AgMg₂InS₄ in I4̄2m, Mg-site Co / r2SCAN with HSE06 band edges / unpaired electron number in the q = +1 state 4 / unpaired electron number in the q = 0 state 3
strontium titanate in P4mm, O-site N, Wyckoff position 1b at (0.5, 0.5, 0.02) / r2SCAN with HSE06 band edges (remark: further charges may be stable; By its imaginary polar vibration the perfect crystal would distort at 0 K, and these numbers are for the undistorted form) / unpaired electron number in the q = +3 state 2 / unpaired electron number in the q = +2 state 1 / unpaired electron number in the q = -1 state 0.00
2H-molybdenum disulfide, Mo-site Ir / r2SCAN+rVV10 with HSE06 band edges / unpaired electron number in the q = +1 state 0.00 / unpaired electron number in the q = 0 state 1 / unpaired electron number in the q = -1 state 0.00
beta-MgMoO4 in C2/m, interstitial O / r2SCAN with HSE06 band edges (remark: further charges may be stable) / unpaired electron number in the q = +2 state 0.00 / unpaired electron number in the q = +1 state 1 / unpaired electron number in the q = 0 state 0.00 / unpaired electron number in the q = -2 state 0.00
Al2Mo3O12 in Pbcn, F on O's site, site 8d at 0.24 0.18 0.49 / r2SCAN with HSE06 band edges (remark: further charges may be stable) / unpaired electron number in the q = +1 state 0.00 / unpaired electron number in the q = 0 state 1
Sr₅SeS₄ in C2/m, vacancy on the Sr sublattice, Wyckoff site 2a, x = 0, y = 0, z = 0 / r2SCAN+rVV10 with HSE06 band edges / unpaired electron number in the q = +2 state 0.00 / unpaired electron number in the q = -1 state 1 / unpaired electron number in the q = -2 state 0.00
Bi₂S₆O₂₁ in P1̄, vacancy on the O sublattice, 2i site at (0.23, 0.7, 0.03) / r2SCAN with HSE06 band edges (remark: further charges may be stable) / unpaired electron number in the q = +2 state 0.00 / unpaired electron number in the q = 0 state 0.00 / unpaired electron number in the q = -1 state 1 / unpaired electron number in the q = -2 state 0.00
monoclinic yttrium oxide, O-site F, 4i site at (0.03, 0, 0.66) / r2SCAN with HSE06 band edges / unpaired electron number in the q = +1 state 0.00 / unpaired electron number in the q = 0 state 1 / unpaired electron number in the q = -1 state 0.00
Cu₃NbSe₂S₂ in Cmm2, Se-site N / r2SCAN with HSE06 band edges (remark: further charges may be stable) / unpaired electron number in the q = 0 state 1 / unpaired electron number in the q = -1 state 0.00
Ge₄Te₃Se in R3m, Se-site F / r2SCAN+rVV10 with HSE06 band edges / unpaired electron number in the q = 0 state 1 / unpaired electron number in the q = -1 state 0.00 / unpaired electron number in the q = -3 state 0.00
Y3InO6 in R-3, Y vacancy / r2SCAN with HSE06 band edges / unpaired electron number in the q = +2 state 1 / unpaired electron number in the q = +1 state 0.00 / unpaired electron number in the q = 0 state 1 / unpaired electron number in the q = -1 state 0.00 / unpaired electron number in the q = -2 state 1 / unpaired electron number in the q = -3 state 0.00
In2AsP in I-42d, Ni on In's site / r2SCAN+rVV10 with HSE06 band edges / unpaired electron number in the q = 0 state 3 / unpaired electron number in the q = -1 state 2
zinc-blende AlP in F-43m, Ti on Al's site / r2SCAN with HSE06 band edges / unpaired electron number in the q = +1 state 0.00 / unpaired electron number in the q = 0 state 1 / unpaired electron number in the q = -1 state 2
CuNbS₃ in Pnma, Nb-site W / r2SCAN with HSE06 band edges (remark: further charges may be stable) / unpaired electron number in the q = +1 state 0.00 / unpaired electron number in the q = 0 state 1